First-principles data

Within rev-vdW-DF2, rhombohedral Bi2Se3 (R-3m) is found to have a unit cell volume (hexagonal axes) of 435.8 Å³ and a number of formula units Z of 3.
PtSb2S4 (P21/m) was studied in r²SCAN+rVV10, where its unit cell volume (14 atoms) equals 316.8 Å³.
Within DFT-r2SCAN, Sr₄CdRe₂O₁₂ (P1̄) is found to have a volume of the unit cell of 270.9 Å³ and a number of formula units Z of 1.
beta-Ga2O3 (C2/m) was studied in PET-OMat-S (machine-learned potential), where its unit-cell volume (20 atoms) equals 220.0 Å³.